Calculated properties

HSE06+D3 gives C3H5N9 [P-1, triclinic] a unit cell volume (Z = 2) of 334.4 Å³.
r²SCAN+rVV10 gives Rb8Sb2Se [Immm, orthorhombic] a unit cell volume (22 atoms) of 939.2 Å³.
GAM gives Cd2Ge2P3As [C2, monoclinic] a unit cell volume of 387.2 Å³ and a number of atoms in the cell of 16.
r2SCAN meta-GGA gives ZrIn3 [I4/mmm, tetragonal] a unit cell volume (16 atoms) of 356.5 Å³ and a volume per atom of 22.28 Å³.
r2SCAN meta-GGA predicts that lithium-intercalated graphite (LiC6) has a unit cell volume (Z = 1) of 59.08 Å³ and a volume per atom of 8.440 Å³.
DFT (PBEsol) gives ordered Ge0.5Si0.5C [P3m1, trigonal] a unit cell volume of 44.41 Å³, a number of atoms in the cell of 4 and a volume per atom of 11.10 Å³.
r2SCAN meta-GGA gives MoS2 [P42/mnm] a unit cell volume (6 atoms) of 110.9 Å³.
MACE-MPA-0 (machine-learned potential) predicts that Sn3SiO8 [P2/m] has a unit cell volume of 136.6 Å³ and a number of formula units Z of 1.
r2SCAN meta-GGA gives Fr8ZrSnTe8 [Amm2, orthorhombic] a unit cell volume of 1951 Å³ and a number of atoms in the cell of 36.
r2SCAN meta-GGA predicts that BaZn4SiAs2 [P4/mmm, tetragonal] has a unit cell volume of 165.1 Å³ and a number of formula units Z of 1.
DFT-LDA gives InCuO [Cmme, orthorhombic] a unit cell volume of 193.1 Å³ and a number of formula units Z of 4.
r2SCAN meta-GGA gives ZnAl2SiN4 [Pc] a unit cell volume (Z = 2) of 165.4 Å³.
DFT (PBEsol) gives B3AlNAs3 [P3m1] a unit cell volume (8 atoms) of 107.2 Å³ and a volume per atom of 13.40 Å³.
GFN1-xTB (tight binding) gives ordered Mo0.75W0.25Se2 [Pmm2, orthorhombic] a unit cell volume of 236.8 Å³ and a number of atoms in the cell of 12.
DFT (PBEsol) predicts that YCuSi [P-6m2, hexagonal] has a unit cell volume of 53.90 Å³ and a number of atoms in the cell of 3.
r2SCAN meta-GGA gives Hf2Zn3 [Cmcm, orthorhombic] a unit cell volume (20 atoms) of 343.6 Å³ and a volume per atom of 17.18 Å³.